indium bismuth chloride InBiCl$_{6}$ (P312) / vdW-DF-cx / unit cell volume (Z = 1): 235.3 Å³
barium aluminum oxide Ba$_{5}$Al$_{6}$O$_{14}$ (Cmc2$_{1}$) / HSE06 / unit cell volume: 1532 Å³ / number of formula units Z: 4 / volume per atom: 15.32 Å³
lithium indium vanadium sulfide Li$_{5}$In$_{2}$VS$_{8}$ (P$\bar{4}$2m) / HSE06 / unit cell volume (Z = 1): 346.1 Å³ / volume per atom: 21.63 Å³
AuGeSiP$_{3}$ (Cm) / PBEsol / unit cell volume (12 atoms): 236.2 Å³
Ba6MgZnO8 (R32) / rigid-ion Morse (force field) / unit cell volume (hexagonal axes): 908.2 Å³ / number of formula units Z: 3 / volume per atom: 18.92 Å³
gold tin phosphide AuSn$_{5}$P$_{4}$ (I4/mmm) / r2SCAN / unit cell volume (20 atoms): 435.2 Å³
LaGaSbBi (C222$_{1}$) / r2SCAN / unit cell volume: 464.8 Å³ / number of formula units Z: 4 / volume per atom: 29.05 Å³
Zr3Au (P4/mmm) / PET-OMAD-S (machine-learned potential) / unit cell volume: 83.17 Å³ / number of formula units Z: 1 / volume per atom: 20.79 Å³
platinum silver silicide Pt$_{5}$AgSi (P4/mmm) / HSE06 / unit cell volume: 108.9 Å³ / number of formula units Z: 1 / volume per atom: 15.56 Å³
HfTeF2 (Pmmn) / rSCAN / unit cell volume (8 atoms): 121.7 Å³
TlNi$_{15}$AlSi$_{7}$O$_{32}$ (Cm) / r²SCAN+U / unit cell volume (112 atoms): 1075 Å³ / volume per atom: 9.600 Å³
Fe-Pd-Pt compound Fe$_{3}$PdPt$_{12}$ (P4/mmm) / r2SCAN / unit cell volume: 237.0 Å³ / number of atoms in the cell: 16 / volume per atom: 14.81 Å³
calcium stannate (P4mm) / LDA / unit cell volume: 64.56 Å³ / number of formula units Z: 1
SrMg5Te6 (C2/m) / B1WC / unit cell volume: 654.9 Å³ / number of formula units Z: 2 / volume per atom: 27.29 Å³
titanium nickel silicide TiNiSi$_{4}$ (P4/mmm) / PBEsol / unit cell volume: 86.60 Å³ / number of formula units Z: 1
Ba-Mg-Bi compound BaMg$_{2}$Bi$_{2}$ (P$\bar{3}$m1) / PET-OMat-S (machine-learned potential) / unit cell volume: 175.8 Å³ / number of formula units Z: 1 / volume per atom: 35.15 Å³
ordered Cd$_{0.5}$Hg$_{0.5}$As$_{2}$ (F222) / PBEsol / unit cell volume (24 atoms): 598.9 Å³
YB (R-3m) / HSE03 / unit cell volume (hexagonal axes): 205.9 Å³ / number of atoms in the cell: 12
Y-Ni-Zn compound Y$_{2}$Ni$_{15}$Zn$_{2}$ (R$\bar{3}$m) / r2SCAN / unit cell volume (hexagonal axes): 711.4 Å³ / number of formula units Z: 3 / volume per atom: 12.48 Å³
defect stannite ZnIn2Se4 (I-42m) / PBEsol / unit cell volume (Z = 2): 372.9 Å³
strontium zirconate (R3c) / rigid-ion Morse (force field) / unit cell volume (hexagonal axes, Z = 6): 423.5 Å³
Co-Ir compound Co$_{8}$Ir (I4/mmm) / r2SCAN / unit cell volume: 204.7 Å³ / number of formula units Z: 2
titanium vanadium carbide Ti$_{3}$VC$_{3}$ (Cmcm) / HSE06 / unit cell volume (28 atoms): 307.3 Å³
thallium aluminum oxide TlAlO$_{2}$ (Fd$\bar{3}$m) / r2SCAN / unit cell volume (32 atoms): 516.1 Å³